DFT results

stannite Cu2ZnGeS4 [I-42m] was studied in PET-OMat-S (machine-learned potential), where its unit cell volume equals 304.5 Å³ and its number of formula units Z equals 2.

Within PBE, ordered Sn₀.₆Si₀.₄ [R3m] is found to have a cell volume (hexagonal axes, 30 atoms) of 887.4 Å³ and a volume per atom of 29.58 Å³.

Within HSE06+D3(BJ), ZrTeFI [R3m] is found to have a unit cell volume (hexagonal axes, 12 atoms) of 282.9 Å³.

Within PBE, Ir₇La₃B₂ [R3̄m] is found to have a unit cell volume (hexagonal axes, 36 atoms) of 605.5 Å³ and a volume per atom of 16.82 Å³.

ZrGe₂TeF₆ [Amm2] was studied in r2SCAN+D4, where its volume of the unit cell equals 374.2 Å³ and its number of formula units Z equals 2.

Ga₄ZnMn₅ [P4/mmm] was studied in r2SCAN, where its unit cell volume equals 140.8 Å³, its number of atoms in the cell equals 10 and its volume per atom equals 14.08 Å³.

Within HSE06, La2FeGe4 [Amm2] (remark: doubtful) is found to have a volume of the conventional unit cell of 314.6 Å³ and a number of formula units Z of 2.

K₂Ge₂Se₅ [C2/c] was studied in PET-OMat-S (machine-learned potential) (remark: doubtful: it relaxed to a cell whose proportions differ from the given one's by over 8%), where its unit cell volume equals 1276 Å³ and its number of atoms in the cell equals 36.

Within vdW-DF, Al₃Ga₂In₃P₇N [Cm] is found to have a conventional cell volume (Z = 2) of 718.0 Å³.

Within r2SCAN+D3(BJ), LaOBiS₂ [P4/nmm] is found to have a unit cell volume of 226.9 Å³ and a number of atoms in the cell of 10.

AgTeCl6 [Fm-3m] was studied in PET-MAD-S 1.6 (machine-learned potential), where its cell volume (Z = 4) equals 1056 Å³.

HBr₃ [P1̄] was studied in r2SCAN+rVV10, where its unit cell volume equals 212.1 Å³ and its number of formula units Z equals 2.

Within PBE, Nb₃Na₂KO₉ [P3m1] is found to have a conventional cell volume (15 atoms) of 194.2 Å³.

Within PBE, Ir₂CaSi₂ [I4/mmm] is found to have a unit-cell volume of 169.3 Å³, a number of formula units Z of 2 and a volume per atom of 16.93 Å³.

Within r2SCAN, ZrCu₃O₄ [C2/m] is found to have a unit-cell volume (16 atoms) of 210.7 Å³.

Within SevenNet-0 (machine-learned potential), HfTiCoNi [Amm2] is found to have a unit cell volume (8 atoms) of 119.8 Å³.

Y10Sn3Sb3 [P-62m] was studied in r2SCAN, where its unit-cell volume (16 atoms) equals 450.1 Å³.

Within r2SCAN+U, Fe₂PbO₄ [P2₁] is found to have a unit cell volume of 433.7 Å³ and a number of atoms in the cell of 28.

Within PBE, TaZrAlO₆ [Fdd2] is found to have a unit-cell volume (72 atoms) of 911.5 Å³.

Within LDA, SnCs₂Sb₂ [Ibam] is found to have a unit cell volume (20 atoms) of 881.8 Å³ and a volume per atom of 44.09 Å³.

MgZn2Se2Te [Cmc21] was studied in PBEsol, where its volume of the unit cell (Z = 4) equals 611.8 Å³.

Within r2SCAN+U, Cd2MnWO6 [R3] is found to have a volume of the unit cell (hexagonal axes) of 375.9 Å³, a number of atoms in the cell of 30 and a volume per atom of 12.53 Å³.

Within r2SCAN, ZnLi₃Ag₄ [Im3̄m] is found to have a unit cell volume (16 atoms) of 242.9 Å³.

Within SevenNet-0 (machine-learned potential), Sr3Sn2GeF18 [Immm] is found to have a conventional cell volume (48 atoms) of 989.7 Å³ and a volume per atom of 20.62 Å³.

Cd₄CaSr₃P₆ [Cm] was studied in r2SCAN, where its unit cell volume equals 673.7 Å³, its number of formula units Z equals 2 and its volume per atom equals 24.06 Å³.

Within HSE06+D3, ZrAg₂Cs₂Te₄ [C222] is found to have a unit cell volume of 616.7 Å³ and a number of atoms in the cell of 18.

Within PBEsol, Fe [Fm-3m] (remark: doubtful) is found to have a unit-cell volume (4 atoms) of 39.48 Å³.

ordered CuAl₀.₅Ga₀.₅Te₂ [Pc] was studied in PBEsol, where its conventional cell volume equals 429.4 Å³ and its number of atoms in the cell equals 16.

Within r2SCAN, Al₃GaNiY [Cmcm] is found to have a unit cell volume (24 atoms) of 406.8 Å³ and a volume per atom of 16.95 Å³.

CsI [Fm3̄m] was studied in r2SCAN, where its cell volume (Z = 4) equals 473.5 Å³.

NiTa₇ [I4/mmm] was studied in MACE-MPA-0 (machine-learned potential), where its unit cell volume (Z = 2) equals 275.9 Å³.

Within LDA, beta-InSe is found to have a cell volume V (Z = 4) of 227.6 Å³.